Computed values

## CoNiCu [I4mm]
HISS results
unit-cell volume: 70.58 Å³
number of atoms in the cell: 6

## SrCa2(PO4)2 [R-3m]
r2SCAN results
unit-cell volume (hexagonal axes, Z = 3): 459.8 Å³

## Al5GaP5As [Pmm2]
GFN1-xTB (tight binding) results
unit-cell volume (Z = 1): 259.1 Å³

## LiMo2O6 [R3]
r²SCAN+rVV10 results
unit-cell volume (hexagonal axes, 27 atoms): 300.2 Å³

## K3Ge13Si4 [Fd-3m]
r2SCAN results
unit-cell volume (160 atoms): 3706 Å³

## InGaSbAs [Pmm2]
PBEsol results
unit-cell volume: 340.7 Å³
number of formula units Z: 3

## CsCa3O [P4mm]
r2SCAN results
unit-cell volume: 3131 Å³
number of formula units Z: 14

## PaTeI2 [Cm]
r²SCAN+rVV10 results
unit-cell volume (Z = 2): 312.7 Å³
volume per atom: 39.09 Å³

## MgBeZnTe3 [Imm2]
PBEsol results
unit-cell volume: 330.2 Å³
number of atoms in the cell: 12

## TiAl (titanium aluminide) [Pmm2]
PET-OMat-S (machine-learned potential) results
unit-cell volume (6 atoms): 98.86 Å³
volume per atom: 16.48 Å³

## ScTlTe2 [I4/mcm]
r2SCAN results
unit-cell volume: 555.0 Å³
number of atoms in the cell: 16

## ZrTiN2Cl2 [Pmm2]
PBE+D3(BJ) results
unit-cell volume: 108.2 Å³
number of atoms in the cell: 6

## Ta3Cu2AuZn6 [Cmmm]
PBEsol results
unit-cell volume: 346.7 Å³
number of atoms in the cell: 24

## SnZn2O3 [Cm]
RPBE results
unit-cell volume: 403.5 Å³
number of atoms in the cell: 24
volume per atom: 16.81 Å³

## Mg3TeO5 [P21/m]
r²SCAN+rVV10 results
unit-cell volume (Z = 4): 415.1 Å³
volume per atom: 11.53 Å³

## AgSbS [C2/m]
LDA results
remark: doubtful: it relaxed to a cell whose proportions differ from the given one's by over 8%
unit-cell volume (12 atoms): 265.3 Å³
volume per atom: 22.11 Å³

## HfZrTaS6 [Cm]
rev-vdW-DF2 results
unit-cell volume: 377.7 Å³
number of atoms in the cell: 18

## MoWC2 [R-3m]
optB88-vdW results
unit-cell volume (hexagonal axes): 125.8 Å³
number of formula units Z: 3
volume per atom: 10.48 Å³

## CsLi2Mn3Sn3 [Cmmm]
r2SCAN results
unit-cell volume: 672.1 Å³
number of atoms in the cell: 18

## NaAgPdCl6 [P312]
r2SCAN results
unit-cell volume (9 atoms): 202.0 Å³

## Cr2Fe2C [P4/mmm]
MACE-MPA-0 (machine-learned potential) results
unit-cell volume: 53.19 Å³
number of atoms in the cell: 5

## Ag2CuSn [Pmm2]
MACE-MPA-0 (machine-learned potential) results
unit-cell volume: 142.9 Å³
number of atoms in the cell: 8

## Cs3SbO4 [Imm2]
PET-MAD-S 1.6+D3(BJ) (machine-learned potential) results
unit-cell volume (16 atoms): 408.7 Å³
volume per atom: 25.54 Å³

## MgZrN2 [Fd-3m]
r2SCAN results
unit-cell volume (64 atoms): 736.0 Å³

## CsLiZnO2 [P3m1]
MACE-MPA-0 (machine-learned potential) results
unit-cell volume: 76.74 Å³
number of atoms in the cell: 5
volume per atom: 15.35 Å³

## GdCuSb2 [P4/nmm]
r²SCAN+rVV10 results
unit-cell volume (Z = 2): 182.1 Å³

## Ga3AlAs3N [R3m]
PBEsol results
unit-cell volume (hexagonal axes): 472.2 Å³
number of formula units Z: 3

## Ti5Nb5Ge6 [Amm2]
r2SCAN results
unit-cell volume (Z = 2): 520.3 Å³

## MnPtO4 [P21212]
r²SCAN+U results
unit-cell volume (Z = 2): 119.4 Å³

## Li3Al2 [R-3m]
PBE results
unit-cell volume (hexagonal axes): 242.2 Å³
number of atoms in the cell: 15

## RuCu3Si3 [C2/m]
r2SCAN results
unit-cell volume: 1771 Å³
number of atoms in the cell: 140

## Sn3SiO8 [C222]
r2SCAN results
unit-cell volume: 293.2 Å³
number of formula units Z: 2